With r2SCAN+rVV10, we obtain for W2Mo2SeTe7 in Cm (+2% biaxial strain in the (100) plane) an a-axis lattice constant of 28.66 Å, a b of 3.584 Å, a c of 6.210 Å, a calculated density of 8.169 g/cm³, a ⟨dNN⟩ of 2.693 Å and a min. W–1NN distance of 2.576 Å.
Calculations on Mo6GaSi in Pm-3 with r²SCAN yield a formation energy from the elements of -0.3 eV atom⁻¹.
With HSE, we obtain for MnTiSnO6 in No. 102 a calculated band gap Eg of 2.5 eV.
Calculations on PbAl4O7 in No. 31 with HSE yield a calculated band gap Eg of 5.1 eV.
Calculations on C15H13IN2OS in No. 2 with r2SCAN+rVV10 yield an average Bader volume of C of 10.3 Å3, an average Bader volume of H of 5.9 Å3, an average Bader volume of O of 16.8 Å3, an average Bader volume of N of 13.4 Å3, an average Bader volume of S of 29.7 Å3 and an average Bader volume of I of 46.7 Å3.
With r²SCAN, we obtain for Ba2Be2HfO6 in R-3m a me* (∥ ab) of 1.8 m_e and an electron effective mass along c of 1.0 m_e.
Calculations on an Au-on-Sr antisite in SrAu2O4 in No. 88 (in equilibrium with the competing phases the host would decompose into) with r2SCAN with HSE06 band edges yield a defect formation energy E^f for a mid-gap Fermi level of 3.64 eV.
Calculations on PtGe2 in P-1 with r²SCAN yield a density of states at the Fermi energy including spin-orbit interaction of 0.27 per eV per atom.